| Compound | Space group | Case | Functional | Result |
|---|---|---|---|---|
| Co2PdSe4 | P1, triclinic | Cm-type ordering | PBEsol+DMFT | largest local d moment surviving at long times in the paramagnet 0.292 μ_B; largest equal-time local magnetic moment of any d shell 1.433 μ_B; mass enhancement m*/m 1.336 |
| CrCo3S6 | R-3 | - | PBEsol+DMFT | largest local d moment surviving at long times in the paramagnet 1.383 μ_B; largest equal-time local magnetic moment of any d shell 2.260 μ_B; mass enhancement m*/m 2.068 |
| Co2PtCu4 | Imm2, orthorhombic | - | PBEsol+DMFT | largest local d moment surviving at long times in the paramagnet 1.366 μ_B; largest equal-time local magnetic moment of any d shell 1.741 μ_B; mass enhancement m*/m 3.786 |
| Ti4MoCu3 | P4/mmm, tetragonal | - | PBEsol+DMFT | largest local d moment surviving at long times in the paramagnet 0.600 μ_B; largest equal-time local magnetic moment of any d shell 1.746 μ_B |
| Ba2Mn4PbGe3 | Amm2, orthorhombic | - | PBEsol+DMFT | largest local d moment surviving at long times in the paramagnet 2.629 μ_B; largest equal-time local magnetic moment of any d shell 3.059 μ_B |
| Cu2CoI4 | Fmm2, orthorhombic | - | PBEsol+DMFT | largest local d moment surviving at long times in the paramagnet 2.904 μ_B; largest equal-time local magnetic moment of any d shell 2.925 μ_B |
| Ni2Cu2In5Bi | P3m1, trigonal | - | PBEsol+DMFT | largest local d moment surviving at long times in the paramagnet 0.047 μ_B; largest equal-time local magnetic moment of any d shell 0.951 μ_B; mass enhancement m*/m 1.119 |
| 2H-BaNiO3 | P63/mmc | - | PBEsol+DMFT | largest local d moment surviving at long times in the paramagnet 0.030 μ_B; largest equal-time local magnetic moment of any d shell 1.181 μ_B |